First-principles data

[r²SCAN with HSE06 band edges] BaAg2PdF6 (C2/m), Sr on Ag's site (remark: further charges may be stable): E_ZPL (hole capture, initial charge 0) = 1.75 eV, classical hole capture barrier from the configuration coordinate diagram (initial charge 0) = 0.03 eV
[DFT-r2SCAN] Co3Be2Al (P-3m1): vF (rms) = 4.70 10⁵ m/s, a-axis plasma frequency = 5.70 eV, plasma frequency ωp along b = 5.70 eV, ωp (E ∥ c) = 5.16 eV
[DFT-r2SCAN] AgAu2Sn4 (C2/m) (remark: metallic, and in good metals electrons carry most of the heat): K/μ = 3.62, vl = 2.97 km/s, shear sound velocity = 1.34 km/s, average sound speed v_avg = 1.51 km/s, T_Debye = 155 K, minimum phonon thermal conductivity = 0.38 W/(m·K)
[DFT-r2SCAN] Co3Pt (I4/mmm): perceptual lightness L* = 83, a* (CIELAB colour) = 2, CIELAB b* = 0.00, C* (CIELAB color) = 2